Computed values

formula & symmetry & functional & result \\
\hline
Li$_2$HgSiO$_4$ & #31 & r2SCAN+rVV10 & unit cell volume (16 atoms) 176.2 Å³; volume per atom 11.01 Å³ \\
MoAl$_3$B$_8$ & #65 & r2SCAN meta-GGA & unit-cell volume (Z = 2) 204.0 Å³ \\
Cu$_3$Al$_5$ & #187 & EAM (force field) & volume of the unit cell (8 atoms) 119.9 Å³ \\
Sc5Co4Cu & P4/mmm & r2SCAN meta-GGA & cell volume V (10 atoms) 153.1 Å³; volume per atom 15.31 Å³ \\
chalcopyrite MgSnAs$_2$ & - & r2SCAN+rVV10 & unit cell volume (16 atoms) 437.6 Å³ \\
CuMnVO$_5$ & #15 & r2SCAN+U & conventional cell volume (32 atoms) 378.9 Å³; volume per atom 11.84 Å³ \\
MnAu$_3$Zn$_4$ & #12 & r2SCAN meta-GGA & unit-cell volume (16 atoms) 249.8 Å³ \\
MgScNO & #123 & MACE-MPA-0 (machine-learned potential) & volume of the conventional unit cell (4 atoms) 43.22 Å³ \\
MoCSi & I4mm & r2SCAN meta-GGA & unit cell volume 75.11 Å³; number of atoms in the cell 6 \\
NaBeAlP$_2$ & #11 & HSE06 hybrid DFT & cell volume V (Z = 2) 177.6 Å³ \\
MgH$_2$SO$_4$F$_2$ & #14 & HSE06+D3 & volume of the unit cell 464.4 Å³; number of atoms in the cell 40 \\
HfZr$_3$O$_8$ & #115 & MACE-MPA-0 (machine-learned potential) & cell volume V 139.8 Å³; number of formula units Z 1 \\
Ba$_2$LaSbO$_6$ & #12 & DFT (PBEsol) & cell volume (Z = 2) 317.9 Å³; volume per atom 15.89 Å³ \\
1T-PdS2 & P-3m1 & DFT-LDA & cell volume V 47.85 Å³; number of formula units Z 1 \\
titanium(II) sulfide & #194 & N12 & cell volume V 55.75 Å³; number of formula units Z 2 \\
iron(III) phosphate & #21 & r2SCAN meta-GGA & cell volume V 3610 Å³; number of formula units Z 24; volume per atom 25.07 Å³ \\